Computed values

K₂ZrO₃ (Pnma, No. 62) by r2SCAN+rVV10 -> unit-cell volume 419.5 Å³, number of atoms in the cell 24
RbCdCl₃ (Pnma, No. 62) by r2SCAN+rVV10 -> volume of the unit cell 531.4 Å³, number of atoms in the cell 20, volume per atom 26.57 Å³
face-centered tetragonal In by LDA -> cell volume (2 atoms) 49.06 Å³, volume per atom 24.53 Å³
Mg3Sc2 (R-3m) by r²SCAN -> cell volume (hexagonal axes) 356.3 Å³, number of atoms in the cell 15, volume per atom 23.75 Å³
Co₂PtNi (Cmmm, No. 65) by MACE-MPA-0 (machine-learned potential) -> unit-cell volume 99.08 Å³, number of atoms in the cell 8
lizardite-1T (Mg₃H₄Si₂O₉) by HSE06+D3 -> unit cell volume (18 atoms) 175.6 Å³, volume per atom 9.753 Å³
HfTi4N5 (I4/m) by LAK -> cell volume V 204.9 Å³, number of formula units Z 2
YReIr₂Si₂ (Cmmm, No. 65) by optB88-vdW -> unit cell volume (Z = 2) 200.7 Å³
MgPd₂Ag (F4̄3m, No. 216) by EAM (force field) -> unit-cell volume (16 atoms) 271.3 Å³, volume per atom 16.96 Å³
LaSn₃ (R3̄m, No. 166) by LDA -> unit cell volume (hexagonal axes, 36 atoms) 937.4 Å³, volume per atom 26.04 Å³
MgScPt₆ (P4/mmm, No. 123) by HSEsol -> volume of the unit cell (Z = 1) 119.7 Å³, volume per atom 14.97 Å³
La₄SnPbGe₄ (P4/m, No. 83) by optPBE-vdW -> unit-cell volume 274.4 Å³, number of atoms in the cell 10